DFT results

We ran r2SCAN+rVV10 with HSE06 band edges on Te vacancy in MgZnTeSe (R3m) (in the growth that favours it most) and found that its formation energy with Fermi level at valence band top (charge +2) is 0.49 eV, its formation energy with Fermi level at valence band top (charge +1) is 2.02 eV, its formation energy with Fermi level at valence band top (charge 0) is 2.66 eV, its formation energy with Fermi level at valence band top (charge -1) is 4.60 eV, its formation energy with Fermi level at valence band top (charge -2) is 6.54 eV and its formation energy with Fermi level at valence band top (charge -3) is 9.65 eV.
We ran r2SCAN+rVV10 with HSE06 band edges on Na at the K position in antifluorite PtK2Cl6 (assuming phase equilibrium with the bulk decomposition products) and found that its formation energy with Fermi level at valence band top (charge 0) is 0.66 eV.
We ran r2SCAN with HSE06 band edges on O vacancy in Ba2CaMoO6 (Fm-3m) (in the growth that favours it most) (remark: further charges may be stable; The perfect crystal gains by a distortion that a defect or a carrier set off in another calculation, so it is probably unstable at 0 K, and these numbers are for the undistorted form) and found that its formation energy with Fermi level at valence band top (charge +2) is -5.53 eV and its formation energy with Fermi level at valence band top (charge +1) is -2.90 eV.
We ran r2SCAN with HSE06 band edges on Mo on the In site in bismuth indium molybdenum oxide (Bi3InMo2O12) (C2/c) (growth conditions giving the lowest defect formation energy) and found that its formation energy with Fermi level at valence band top (charge +3) is -6.87 eV, its formation energy with Fermi level at valence band top (charge +2) is -4.47 eV, its formation energy with Fermi level at valence band top (charge +1) is -1.88 eV and its formation energy with Fermi level at valence band top (charge 0) is 1.26 eV.
When F at the O position in strontium niobium oxide (Sr4Nb2O9) (P6_3/m) (Wyckoff position 6h (0.45, 0.04, 0.25), at the chemical potential limit most favourable to the defect) is calculated with r2SCAN with HSE06 band edges, the formation energy with Fermi level at valence band top (charge +1) is -2.98 eV, the formation energy with Fermi level at valence band top (charge 0) is 1.22 eV and the formation energy with Fermi level at valence band top (charge -1) is 5.83 eV.
We ran r2SCAN with HSE06 band edges on C at the In position in Zr-Au-In compound ZrAuIn (F-43m) (growth conditions giving the lowest defect formation energy) and found that its formation energy with Fermi level at valence band top (charge +1) is 5.54 eV, its formation energy with Fermi level at valence band top (charge 0) is 5.86 eV, its formation energy with Fermi level at valence band top (charge -1) is 6.26 eV and its formation energy with Fermi level at valence band top (charge -2) is 6.86 eV.
We ran r2SCAN with HSE06 band edges on O at the N position in Si2CN4 (Aea2) (8b lattice site, (x, y, z) = (0.03, 0.09, 0.06), host decomposition phases as chemical reservoirs) and found that its formation energy with Fermi level at valence band top (charge +1) is 0.11 eV, its formation energy with Fermi level at valence band top (charge 0) is 2.79 eV and its formation energy with Fermi level at valence band top (charge -1) is 6.61 eV.
We ran r2SCAN with HSE06 band edges on interstitial O in NASICON-type NaSn2P3O12 (R-3c) (growth conditions giving the lowest defect formation energy) (remark: further charges may be stable) and found that its formation energy with Fermi level at valence band top (charge +2) is 2.58 eV, its formation energy with Fermi level at valence band top (charge +1) is 2.03 eV, its formation energy with Fermi level at valence band top (charge 0) is 3.25 eV, its formation energy with Fermi level at valence band top (charge -1) is 6.85 eV and its formation energy with Fermi level at valence band top (charge -2) is 10.28 eV.
We ran r2SCAN with HSE06 band edges on Al vacancy in CuAl3P2Se2 (P-4m2) (site 2f at 0.5 0.5 0.26, in the growth that favours it most) (remark: further charges may be stable) and found that its formation energy with Fermi level at valence band top (charge -2) is 4.91 eV and its formation energy with Fermi level at valence band top (charge -3) is 6.04 eV.
We ran r2SCAN with HSE06 band edges on Si at the B position in Tm3B5O12 (Pmna) (Wyckoff position 4h (0, 0.46, 0.85), at the chemical potential limit most favourable to the defect) and found that its formation energy with Fermi level at valence band top (charge +1) is -3.45 eV and its formation energy with Fermi level at valence band top (charge -1) is 9.27 eV.
We ran r2SCAN with HSE06 band edges on Ga on Sr's site in Sr3GaN3 (P63/m) (in the growth that favours it most) (remark: further charges may be stable) and found that its formation energy with Fermi level at valence band top (charge +1) is 0.93 eV.
When In at the Cd position in ordered Cd0.8Zn0.2Te (R3m) (3a site, fractional coordinates 0, 0, 0.2, growth limit where the defect forms most readily) is calculated with r2SCAN+rVV10 with HSE06 band edges, the formation energy with Fermi level at valence band top (charge +1) is -0.77 eV, the formation energy with Fermi level at valence band top (charge 0) is 0.79 eV and the formation energy with Fermi level at valence band top (charge -1) is 2.56 eV.